At the r2SCAN meta-GGA level, Lu2Ir5InB2 [P4/mbm] shows a conventional cell volume of 292.4 Å³ and a number of atoms in the cell of 20.
At the GGA-PBEsol level, A15 trimolybdenum silicide [Pm-3n] shows a conventional cell volume of 114.9 Å³ and a number of formula units Z of 2.
At the HSE06 hybrid DFT level, W2CoIrSi2 [R-3m] shows a unit cell volume (hexagonal axes) of 282.4 Å³, a number of formula units Z of 3 and a volume per atom of 15.69 Å³.
At the PET-OMat-S (machine-learned potential) level, Ge3Si5 [Cm] shows a cell volume V of 344.6 Å³, a number of atoms in the cell of 16 and a volume per atom of 21.53 Å³.
According to r2SCAN meta-GGA, Sr2TiSiO6 [P2_1/m] has a conventional cell volume of 264.8 Å³ and a number of atoms in the cell of 20.
According to r2SCAN meta-GGA, Cs2K2ZnBi2 [R-3m] has a unit cell volume (hexagonal axes) of 1041 Å³ and a number of formula units Z of 3.
According to r2SCAN meta-GGA, YNb5C6 [C2/m] has a cell volume of 284.2 Å³ and a number of atoms in the cell of 24.
At the r2SCAN+rVV10 level, SrAg2GeSi [I4mm] shows a unit cell volume of 205.1 Å³ and a number of formula units Z of 2.
At the DFT-LDA level, La2Ni8GaCu [P-6m2] shows a volume of the unit cell (12 atoms) of 164.3 Å³.
At the GGA-PBEsol level, Mg3Au2Cu [Cmmm] shows a volume of the unit cell of 199.2 Å³ and a number of atoms in the cell of 12.
At the r2SCAN meta-GGA level, MoWCoNi2Si4 [C2] shows a unit cell volume (36 atoms) of 500.1 Å³.
At the r2SCAN+SOC level, Ga5BN6 [P3m1] shows a volume of the unit cell of 126.0 Å³, a number of atoms in the cell of 12 and a volume per atom of 10.50 Å³.
According to LAK, cubic lead titanate [Pm-3m] has a unit cell volume of 62.64 Å³ and a number of formula units Z of 1.
At the DFT-LDA level, ordered GaTe0.25Se0.25S0.5 [Cm] shows a unit cell volume (16 atoms) of 373.8 Å³.
According to GGA-PBEsol, AlPt [P4/mmm] has a unit cell volume of 28.67 Å³, a number of formula units Z of 1 and a volume per atom of 14.33 Å³.
According to r2SCAN meta-GGA, Y3Ni6N [C2/m] has a volume of the conventional unit cell (160 atoms) of 2395 Å³.
At the DFT-LDA level, rock-salt VC [Fm-3m] shows a cell volume V (Z = 4) of 68.47 Å³.
According to SCC-DFTB (tight binding), Ag [Fm-3m] has a cell volume V of 77.06 Å³ and a number of atoms in the cell of 4.
According to r2SCAN meta-GGA, CaLaPuO6 [P-31c] has a cell volume of 280.6 Å³ and a number of formula units Z of 2.
At the r2SCAN meta-GGA level, InHfS2 [R-3m] shows a cell volume (hexagonal axes, Z = 3) of 295.0 Å³.
According to PET-OMat-S (machine-learned potential), Mg2Y2Cu [Ibam] has a volume of the conventional unit cell (20 atoms) of 482.5 Å³.
According to LAK, AuLiCu2 [P4/mmm] has a cell volume V (Z = 1) of 55.87 Å³.
At the PET-OMat-S+D3(BJ) (machine-learned potential) level, Zr2Pt2AlBi [I-42d] shows a unit cell volume of 504.4 Å³ and a number of atoms in the cell of 24.
According to GGA-PBEsol, RuCoNi [P2_1/m] has a unit cell volume of 68.54 Å³ and a number of atoms in the cell of 6.